Computed values

| crystal | symmetry | theory | r2SCAN band gap without spin-orbit coupling [eV] |
|---|---|---|---|
| monoclinic BaMgSiSe₄ | P2₁/m, no. 11 | r2SCAN meta-GGA | 2.05 |
| monoclinic Sb₂OF₈ | P2/c, no. 13 | r2SCAN meta-GGA | 3.34 |
| C9H13Ga | P-1 | r2SCAN meta-GGA | 3.75 |
| monoclinic Li₅CuSe₃ | C2/c, no. 15 | r2SCAN meta-GGA | 2.10 |
| Tl2Ni3PdSe6 | P-3m1 | r2SCAN meta-GGA | 0.09 |
| trigonal MgAs₂O₆ | P-31m, no. 162 | r2SCAN meta-GGA | 4.05 |
| monoclinic BaSr₂UO₆ | Pc, no. 7 | r2SCAN meta-GGA | 2.52 |
| triclinic C₁₈H₁₁N₃O₂ | P1, no. 1 | r2SCAN meta-GGA | 1.33 |
| TlAgCeCl6 | P-31c | r2SCAN meta-GGA | 0.60 |
| triclinic C₁₂H₁₁NO₃ | P-1, no. 2 | r2SCAN meta-GGA | 2.90 |
| trigonal TlAgTeCl₆ | P312, no. 149 | r2SCAN meta-GGA | 2.41 |
| monoclinic Sr₆Y₂Ga₄O₁₅ | C2, no. 5 | r2SCAN meta-GGA | 4.24 |